Calculated properties

HfRhP (space group No. 62) by r2SCAN -> unit-cell volume 179.3 Å³, number of atoms in the cell 12, volume per atom 14.94 Å³
CuBiSe2 (space group No. 166) by SevenNet-0 (machine-learned potential) -> unit-cell volume (hexagonal axes) 273.7 Å³, number of formula units Z 3, volume per atom 22.81 Å³
Y4Ag3Zn (space group P4/mmm) by PBEsol -> unit-cell volume (8 atoms) 181.1 Å³
Ba4SSe3 (space group P4/mmm) by PET-OMat-S (machine-learned potential) -> unit-cell volume 291.7 Å³, number of atoms in the cell 8
HfTi3Si4 (space group Pm) by PBEsol -> unit-cell volume 120.8 Å³, number of atoms in the cell 8
TiFeCoAl (space group F-43m) by r2SCAN -> unit-cell volume (16 atoms) 190.7 Å³
SrCaCd2Sn2 (space group No. 156) by BEEF-vdW -> unit-cell volume 175.9 Å³, number of formula units Z 1
NaScAs2O7 (space group No. 5) by PBEsol -> unit-cell volume (Z = 2) 287.8 Å³
double perovskite Ba2AgO6I by PBE -> unit-cell volume 634.4 Å³, number of atoms in the cell 40
Cs4CrS4 (space group No. 114) by PBE -> unit-cell volume 692.6 Å³, number of formula units Z 2
MgZn6O7 (space group No. 160) by PBEsol -> unit-cell volume (hexagonal axes, 42 atoms) 495.2 Å³
PbNbO3 (space group No. 221) by TPSS -> unit-cell volume 67.33 Å³, number of formula units Z 1